{"compound": "trigonal Cd2SeTe", "space_group": "P3m1", "method": "r2SCAN meta-GGA", "lowest q = 0 optical phonon frequency ν_opt (minus sign if imaginary) [cm-1]": 30.46}
{"compound": "orthorhombic Ba4ZnCd", "space_group": "Cmmm", "method": "PET-OMat-S (machine-learned potential)", "lowest q = 0 optical phonon frequency ν_opt (minus sign if imaginary) [cm-1]": 42.62}
{"compound": "orthorhombic vanadium disilicide", "space_group": "Cmcm", "system": "cell parameters taken from TiSi2", "method": "HSE06 hybrid DFT", "lowest q = 0 optical phonon frequency ν_opt (minus sign if imaginary) [cm-1]": 128.1}
{"compound": "TiMnCoSn", "space_group": "F-43m", "system": "+3% biaxial strain in the (001) plane, other dimensions held", "method": "HSE06 hybrid DFT", "lowest q = 0 optical phonon frequency ν_opt (minus sign if imaginary) [cm-1]": 203.8}
{"compound": "triclinic Cd4Hg2S4TeSe", "space_group": "P1", "system": "(001) plane strained biaxially by +3%", "method": "MACE-MPA-0 (machine-learned potential)", "lowest q = 0 optical phonon frequency ν_opt (minus sign if imaginary) [cm-1]": 23.29}
{"compound": "Hf2TiS6", "space_group": "P-3m1", "system": "+1% biaxial strain in the (0001) plane", "method": "rVV10", "lowest q = 0 optical phonon frequency ν_opt (minus sign if imaginary) [cm-1]": -92.09}
{"compound": "rhombohedral ZnAl4As4S", "space_group": "R3m", "system": "(0001) plane strained biaxially by +2.4%", "method": "r2SCAN meta-GGA", "lowest q = 0 optical phonon frequency ν_opt (minus sign if imaginary) [cm-1]": 54.09, "average high-frequency dielectric constant": 7.792, "static refractive index n(0) averaged over directions": 2.791}
{"compound": "tetragonal SrFe2S4", "space_group": "I4/m", "method": "HSE06 hybrid DFT", "lowest q = 0 optical phonon frequency ν_opt (minus sign if imaginary) [cm-1]": -64.91}